Simulation summary

rigid-ion Morse (force field) predicts that BaSrMgSi2O7 (P2_1) has a unit cell volume (Z = 2) of 362.6 Å³. r²SCAN gives Ba3Sr2ZnO6 (C2) a unit cell volume (24 atoms) of 439.1 Å³. PBE+U gives V6AgO15 (Cm) a conventional cell volume (Z = 2) of 555.7 Å³. MACE-MPA-0 (machine-learned potential) predicts that HfNb3Sn2 (Amm2) has a volume of the unit cell of 238.0 Å³ and a number of atoms in the cell of 12.